* hafnium zirconate (I4₁/a, no. 88), valence-band holes: HSE06 with spin–orbit coupling S at carrier concentration 1e+18 cm⁻³ and T = 600 K 858 uV/K, S at carrier concentration 1e+19 cm⁻³ and T = 600 K 660 uV/K, S at carrier concentration 1e+20 cm⁻³ and T = 600 K 462 uV/K, S at carrier concentration 1e+21 cm⁻³ and T = 600 K 267 uV/K
* monoclinic SrTi(AsO₄)₂ (C2/m, no. 12), CB electrons: r2SCAN with spin–orbit coupling S at carrier concentration 1e+18 cm⁻³ and T = 600 K -672 uV/K, S at carrier concentration 1e+19 cm⁻³ and T = 600 K -474 uV/K, S at carrier concentration 1e+20 cm⁻³ and T = 600 K -276 uV/K, S at carrier concentration 1e+21 cm⁻³ and T = 600 K -94 uV/K
* monoclinic Sr₂PtTeO₆ (C2/m, no. 12), valence-band holes: HSE06 with spin–orbit coupling S at carrier concentration 1e+18 cm⁻³ and T = 600 K 761 uV/K, S at carrier concentration 1e+19 cm⁻³ and T = 600 K 562 uV/K, S at carrier concentration 1e+20 cm⁻³ and T = 600 K 364 uV/K, S at carrier concentration 1e+21 cm⁻³ and T = 600 K 168 uV/K
* rhombohedral InSbTe₃ (R3m, no. 160), valence-band holes: r2SCAN with spin–orbit coupling (remark: The undoped crystal's own electrons and holes change the coefficient by 10 μV/K or more up to 10¹⁹ per cm³ at 300 K, up to 10²⁰ at 600 K and up to 10²⁰ at 900 K, and the second set's often at heavier doping and lower temperature too. Those values, of which some even have their sign reversed, hang on the overlap, and on giving electrons and holes the same relaxation time. r2SCAN can close a real gap. HSE06 gives these bands a gap of 0.12 eV) S at carrier concentration 1e+18 cm⁻³ and T = 600 K -82 uV/K, S at carrier concentration 1e+19 cm⁻³ and T = 600 K -60 uV/K, S at carrier concentration 1e+20 cm⁻³ and T = 600 K 94 uV/K, S at carrier concentration 1e+21 cm⁻³ and T = 600 K 72 uV/K
* LuPdAs (P-62m), holes: HSE06 with spin–orbit coupling S at carrier concentration 1e+18 cm⁻³ and T = 600 K -1 uV/K, S at carrier concentration 1e+19 cm⁻³ and T = 600 K 0 uV/K, S at carrier concentration 1e+20 cm⁻³ and T = 600 K 7 uV/K, S at carrier concentration 1e+21 cm⁻³ and T = 600 K 41 uV/K
* rhombohedral CdSnF₆ (R3̄, no. 148), valence-band holes: HSE06 with spin–orbit coupling S at carrier concentration 1e+18 cm⁻³ and T = 600 K 838 uV/K, S at carrier concentration 1e+19 cm⁻³ and T = 600 K 639 uV/K, S at carrier concentration 1e+20 cm⁻³ and T = 600 K 441 uV/K, S at carrier concentration 1e+21 cm⁻³ and T = 600 K 244 uV/K
* monoclinic Y₃SbO₃ (C2/m, no. 12), CB electrons: HSE06 with spin–orbit coupling S at carrier concentration 1e+18 cm⁻³ and T = 600 K -732 uV/K, S at carrier concentration 1e+19 cm⁻³ and T = 600 K -557 uV/K, S at carrier concentration 1e+20 cm⁻³ and T = 600 K -358 uV/K, S at carrier concentration 1e+21 cm⁻³ and T = 600 K -154 uV/K
* 3R-tungsten(IV) selenide, CB electrons: HSE06 with spin–orbit coupling S at carrier concentration 1e+18 cm⁻³ and T = 600 K -600 uV/K, S at carrier concentration 1e+19 cm⁻³ and T = 600 K -403 uV/K, S at carrier concentration 1e+20 cm⁻³ and T = 600 K -221 uV/K, S at carrier concentration 1e+21 cm⁻³ and T = 600 K -114 uV/K
* tetragonal Al₂GeSe (I4̄2d, no. 122), CB electrons: HSE06 with spin–orbit coupling S at carrier concentration 1e+18 cm⁻³ and T = 600 K -546 uV/K, S at carrier concentration 1e+19 cm⁻³ and T = 600 K -350 uV/K, S at carrier concentration 1e+20 cm⁻³ and T = 600 K -172 uV/K, S at carrier concentration 1e+21 cm⁻³ and T = 600 K -60 uV/K
* tetragonal Rb₃ZnH₅ (I4/mcm, no. 140), valence-band holes: HSE06 with spin–orbit coupling S at carrier concentration 1e+18 cm⁻³ and T = 600 K 600 uV/K, S at carrier concentration 1e+19 cm⁻³ and T = 600 K 402 uV/K, S at carrier concentration 1e+20 cm⁻³ and T = 600 K 213 uV/K, S at carrier concentration 1e+21 cm⁻³ and T = 600 K 71 uV/K
* kiddcreekite Cu₆SnWS₈, valence-band holes: r2SCAN with spin–orbit coupling (remark: The undoped crystal's own electrons and holes change the coefficient by 10 μV/K or more up to 10¹⁸ per cm³ at 600 K and up to 10¹⁹ at 900 K, and the second set's often at heavier doping and lower temperature too. Those values hang on the gap, and on giving electrons and holes the same relaxation time. r2SCAN usually makes a gap too narrow. HSE06 gives these bands a gap of 1.60 eV) S at carrier concentration 1e+18 cm⁻³ and T = 600 K 712 uV/K, S at carrier concentration 1e+19 cm⁻³ and T = 600 K 524 uV/K, S at carrier concentration 1e+20 cm⁻³ and T = 600 K 328 uV/K, S at carrier concentration 1e+21 cm⁻³ and T = 600 K 147 uV/K
* NH4LiPO3F (P21/c), electrons: r2SCAN with spin–orbit coupling S at carrier concentration 1e+18 cm⁻³ and T = 600 K -502 uV/K, S at carrier concentration 1e+19 cm⁻³ and T = 600 K -306 uV/K, S at carrier concentration 1e+20 cm⁻³ and T = 600 K -131 uV/K
* SrTi4(PO4)6 (R-3), electrons: HSE06 with spin–orbit coupling (remark: The electrons are so heavy that they may hop rather than move in bands, which the calculation assumes) S at carrier concentration 1e+18 cm⁻³ and T = 600 K -853 uV/K, S at carrier concentration 1e+19 cm⁻³ and T = 600 K -654 uV/K, S at carrier concentration 1e+20 cm⁻³ and T = 600 K -456 uV/K, S at carrier concentration 1e+21 cm⁻³ and T = 600 K -258 uV/K
* monoclinic Ag₂CdGeTe₂Se₂ (C2, no. 5), valence-band holes: HSE06 with spin–orbit coupling S at carrier concentration 1e+18 cm⁻³ and T = 600 K 568 uV/K, S at carrier concentration 1e+19 cm⁻³ and T = 600 K 376 uV/K, S at carrier concentration 1e+20 cm⁻³ and T = 600 K 206 uV/K, S at carrier concentration 1e+21 cm⁻³ and T = 600 K 95 uV/K
* rhombohedral potassium hexanitroruthenate(II) (R3̄, no. 148), CB electrons: r2SCAN with spin–orbit coupling (remark: The electrons are so heavy that they may hop rather than move in bands, which the calculation assumes) S at carrier concentration 1e+18 cm⁻³ and T = 600 K -817 uV/K, S at carrier concentration 1e+19 cm⁻³ and T = 600 K -618 uV/K, S at carrier concentration 1e+20 cm⁻³ and T = 600 K -420 uV/K, S at carrier concentration 1e+21 cm⁻³ and T = 600 K -220 uV/K
* monoclinic PdSb₂S₄ (P2₁/c, no. 14), valence-band holes: r2SCAN with spin–orbit coupling (remark: The undoped crystal's own electrons and holes change the coefficient by 10 μV/K or more up to 10¹⁹ per cm³ at 900 K, and the second set's often at heavier doping and lower temperature too. Those values hang on the gap, and on giving electrons and holes the same relaxation time. r2SCAN usually makes a gap too narrow. HSE06 gives these bands a gap of 1.40 eV) S at carrier concentration 1e+18 cm⁻³ and T = 600 K 530 uV/K, S at carrier concentration 1e+19 cm⁻³ and T = 600 K 336 uV/K, S at carrier concentration 1e+20 cm⁻³ and T = 600 K 156 uV/K, S at carrier concentration 1e+21 cm⁻³ and T = 600 K 48 uV/K